{"formula": "Cu1 P2 Sm1", "sg": "I4/mmm", "case": "conduction electrons", "xc": "HSE06", "Seebeck coefficient at 300 K (doping 1e+18 per cm³) [μV/K]": 0, "Seebeck coefficient at 300 K (doping 1e+19 per cm³) [μV/K]": 0, "Seebeck coefficient at 300 K (doping 1e+20 per cm³) [μV/K]": 1, "Seebeck coefficient at 300 K (doping 1e+21 per cm³) [μV/K]": 3}
{"formula": "Ag1 Ca1 La1 Si3", "sg": "Fmmm", "xc": "r2SCAN", "resistivity at 300 K [μΩ cm]": 61.0}
{"formula": "Fe2 Si3", "sg": "P-4c2", "xc": "r2SCAN", "net magnetic moment [μB per atom]": 0.00}
{"formula": "Cu1 F7 Sb1", "sg": "Imma", "xc": "HSE06", "electronic permittivity": 1.97, "refractive index": 1.40, "birefringence": 0.045, "reflectance below the gap": 0.028, "electronic polarisability [Å³ per formula unit]": 8.23}
{"formula": "InOBr", "sg": "Pmmn", "xc": "rev-vdW-DF2", "volume [Å³ per atom]": 21.7}
{"formula": "BaAmO3", "sg": "Imma", "xc": "r2SCAN", "nearest neighbours (Am–O) [Å]": 2.21, "nearest neighbours (Ba–O) [Å]": 2.70}
{"formula": "C1 P2 Sc4", "sg": "Pbam", "xc": "r2SCAN", "electrons per atom (filled shells, Sc 3d)": 1.8, "electrons per atom (filled shells, C 2p)": 3.5, "band centre from the Fermi level (filled shells, C 2p) [eV]": -2.54, "electrons per atom (filled shells, P 3p)": 4.1, "band centre from the Fermi level (filled shells, P 3p) [eV]": -3.21}
{"formula": "Ca1 F5 V1", "sg": "C2/c", "case": "substitutional Cl impurity at the F site (Cl(F)) (site 3 of 3), 1/20 substitution", "xc": "r2SCAN", "net spin moment of the cell [μB]": 8, "largest spin moment on one atom [μB]": 1.628}